Computed values

formula	symmetry	functional	remark	result
Cs3PaPu2Te6	No. 12	r2SCAN+rVV10	-	net moment per formula unit 12.0 μB
CsNi32Al22Te2	No. 123	r2SCAN meta-GGA	-	total spin moment 0.00 μB per formula unit
Mg17Zn5Ga2Se24	No. 6	HSEsol	-	total magnetic moment 0.00 μB/formula unit
AgMnS2	I-42d	r2SCAN meta-GGA	-	net magnetic moment 4.0 μB/formula unit
Cs3CuU4V4O24	No. 1	r2SCAN meta-GGA	-	net moment 0.00 μB/formula unit
TaCoB	No. 59	r2SCAN meta-GGA	-	magnetic moment 0.00 μB/formula unit
MoPt3Co2	No. 187	PBEsol+SOC	another spin order may be lower	magnetic moment 4.25 μB per formula unit
Fe3Co2Pd	P4/mmm	RPBE	another spin order may be lower	net magnetic moment per formula unit 12.31 μB
Sr4Sn2RuO10	No. 14	r2SCAN meta-GGA	the magnetic order is undecided	magnetic moment per formula unit 2.00 μB
ScTi2N2	No. 71	r2SCAN meta-GGA	-	net magnetic moment 0.00 μB per formula unit
Cs2Ge2Se5	No. 121	r2SCAN+rVV10	-	total magnetic moment 0.00 μB/formula unit
Li4PbBi3	No. 139	DFT (PBEsol)	-	magnetic moment 0.00 μB/formula unit
CuAlBr4	No. 112	r2SCAN+rVV10	-	net magnetic moment 0.00 μB/formula unit
Sr3MgGeP4	No. 5	r2SCAN meta-GGA	-	total magnetic moment 0.00 μB/formula unit
BaHgS2	No. 26	r2SCAN+rVV10	-	total spin moment per formula unit 0.00 μB
Li2WO4	I-4	DFT (PBE)	-	net moment 0.00 μB per formula unit